Computed values

Crystal	Symmetry	Case	Method	Remark	Result
HoSbBr6	C2	-	r2SCAN+rVV10 shifted to the HSE06 gap	-	refractive index at 589 nm (perpendicular to the ab plane) 2.20; refractive index at 589 nm (along a) 2.28; refractive index at 589 nm (along b) 2.28
GaAlSe2	P-6m2	-	rVV10	-	energy of formation -0.63 eV per atom
BaY2PtO5	P4/mbm	at 300 K	r2SCAN	-	lattice thermal conductivity (a) 2.9 W/(m K); lattice thermal conductivity (b) 2.9 W/(m K); lattice thermal conductivity (c) 3.9 W/(m K)
Y5ScN6	C2/m	-	HSE06	-	theoretical band gap 1.07 eV
KB3S5	P1	+1.2% uniaxial strain along [010]	PBEsol	-	lowest optical phonon at the zone centre (negative if imaginary) 65.75 cm⁻¹
wadsleyite (Mg2SiO4)	Imma	Si on Mg's site, site 8g at 0.25 0.63 0.25	r2SCAN with HSE06 band edges	further charges may be stable	transition level above valence band (+2/0) 4.71 eV; transition level below conduction band (+2/0) 1.92 eV
TiVW	Imma	-	r2SCAN	-	interband ε2 (3 eV) 22; interband ε2 (5 eV) 12
CaLaGa3OS6	P21	-	r2SCAN shifted to the HSE06 gap	-	refractive index at long wavelengths 2.23; electronic permittivity 4.98; refractive index at 589 nm 2.32; birefringence at long wavelengths 0.088; birefringence at 589 nm 0.101; Abbe number 20